| compound | space group | functional | result |
|---|---|---|---|
| YZrSn4 | F-43m | AM05 | unit cell volume (24 atoms) 605.3 Å³ |
| K2AgFeH6 | P4/mmm | GGA-PBEsol | unit cell volume 115.2 Å³; number of formula units Z 1 |
| TaNbO4 | P2/c | r²SCAN | unit-cell volume 141.0 Å³; number of formula units Z 2 |
| InAlN2 | P3m1 | GGA-PBEsol | unit-cell volume (4 atoms) 51.58 Å³ |
| LiHSO4 (lithium hydrogen sulfate) | P21 | GGA-PBE | unit cell volume 190.1 Å³; number of formula units Z 2; volume per atom 13.58 Å³ |
| GaNbS4 | P2/m | PBE+D3(BJ) | cell volume V 116.6 Å³; number of formula units Z 1 |
| MgYAlSi2 | P3m1 | HSE03 | volume of the conventional unit cell 106.1 Å³; number of atoms in the cell 5 |
| MnAuAl4 | I422 | MACE-MPA-0 (machine-learned potential) | unit-cell volume 194.2 Å³; number of atoms in the cell 12; volume per atom 16.19 Å³ |
| TaMo3 | Cmmm | SevenNet-l3i5 (machine-learned potential) | unit-cell volume 131.2 Å³; number of formula units Z 2; volume per atom 16.40 Å³ |
| KCaBiI6 | P312 | r²SCAN | volume of the conventional unit cell (9 atoms) 421.8 Å³ |
| SnGeS2 | P4mm | DFT-LDA | conventional cell volume (4 atoms) 86.04 Å³ |
| Zn3GaAl4 | P3m1 | r²SCAN | cell volume 124.1 Å³; number of formula units Z 1; volume per atom 15.51 Å³ |
| Ca3MgSe4 | Cmmm | r²SCAN | volume of the unit cell (16 atoms) 395.8 Å³ |
| MoSi2-type Ti2Pd | - | GGA-PBEsol | unit cell volume (6 atoms) 93.30 Å³; volume per atom 15.55 Å³ |
| W3V | Cmmm | SevenNet-l3i5 (machine-learned potential) | cell volume V 124.2 Å³; number of atoms in the cell 8; volume per atom 15.52 Å³ |
| ZrNiGe | Pnma | GGA-PBEsol | unit cell volume 182.9 Å³; number of formula units Z 4 |